First-principles data

tetragonal Gd$_{2}$RhGa$_{4}$Ge$_{2}$ (space group I4/mmm) by r2SCAN → n(Gd 5d) per atom summed over filled states 2.3, Gd 5d-band center vs. E$_{F}$ (occupied states) -2.66 eV, n(Gd 4f) per atom summed over filled states 7.1, Gd 4f-band center vs. E$_{F}$ (occupied states) -5.31 eV, n(Rh 4d) per atom summed over filled states 8.4, Rh 4d-band center vs. E$_{F}$ (occupied states) -3.21 eV
(100)-oriented orthorhombic LaSc$_{2}$Ga$_{4}$ surface (space group Immm), 4.1 Å thick by PET-MAD-S 1.6 (machine-learned potential) → surface energy per unit area 1.37 J/m^2
triclinic K$_{2}$Mn(SO$_{4}$)$_{2}$·2H$_{2}$O (space group P$\bar{1}$) by MS2 → computed min. direct gap 3.64 eV
(100)-oriented tetragonal MgTe surface (space group P4$_{2}$/mnm), terminated by Mg over Te by r²SCAN+rVV10 → outward relaxation of surface Mg atoms relative to the slab center -0.90 angstrom
rhombohedral Sr$_{2}$PI (space group R$\bar{3}$m) by PBEsol → Θ$_{D}$ (elastic) 222.7 K
rhombohedral KIO$_{3}$ by LDA → minimum optical phonon frequency ω$_{min}$ at the Γ point (imaginary modes negative) 103.9 cm-1
orthorhombic CaMoO$_{3}$ by r²SCAN+U → density 5.10 g/cm3, energy above the convex hull of competing phases 6 meV/atom; vs measured: density = 5.171 g/cm³ (perovskite type, X-ray cell volume)
cubic Ca$_{6}$NpO$_{8}$ (space group Fm$\bar{3}$m) by r²SCAN+U → net magnetization 0.15 T
orthorhombic Ca$_{2}$Sn (001)/TiO$_{2}$ (101) [I4$_{1}$/amd] by r²SCAN+rVV10 with HSE06 band edges → barrier height for holes going from Ca$_{2}$Sn to TiO$_{2}$ 3.46 eV, barrier height for electrons going from TiO$_{2}$ to Ca$_{2}$Sn 0.24 eV
tetragonal CoPdAu (space group P4/nmm) by r²SCAN+SOC → orbital magnetic moment of cobalt with spins along c 0.083 μ_B, orbital magnetic moment of palladium with spins along c 0.022 μ_B, orbital magnetic moment of cobalt with spins along the a axis 0.063 μ_B, orbital magnetic moment of palladium with spins along the a axis 0.024 μ_B
monoclinic RuPSe (space group P2$_{1}$/c), at T = 600 K by r2SCAN → frequency below which phonons contribute 50% of κ$_{L}$ 94 cm-1, frequency below which phonons contribute 90% of κ$_{L}$ 170 cm-1
(001)-oriented CrB-type ScSi surface, terminated by ScSi over ScSi by r2SCAN → surface energy per unit area 1.46 J/m^2
monoclinic Ba$_{2}$LaTaO$_{6}$ (space group C2/m), Zr$_{La}$ by r²SCAN with HSE06 band edges (remark: further charges may be stable) → unpaired-electron count n$_{unp}$ at a net charge of +1 0.00, unpaired-electron count n$_{unp}$ at a net charge of 0 1
Td-MoTe$_{2}$ contact to monolayer InSe by r²SCAN+rVV10 with HSE06 band edges (remark: this method failed a lab check: a barrier's change between two contacts, against spectra) → Schottky barrier Φ$_{n}$ 0.778 eV, Schottky barrier Φ$_{p}$ 1.634 eV
monoclinic Zn$_{2}$Sn$_{2}$Sb$_{3}$P (space group C2) by r²SCAN+rVV10 → formation energy from the elements -0.11 eV atom⁻¹
tetragonal PdCu$_{3}$Al$_{4}$ (space group P4/mmm) by r2SCAN → shear modulus G 56.7 GPa, Young's modulus E 150 GPa, Poisson's ratio 0.33, density 6.35 g/cm3, bulk modulus under hydrostatic loading 143 GPa, universal elastic anisotropy (A$_{U}$) 2.2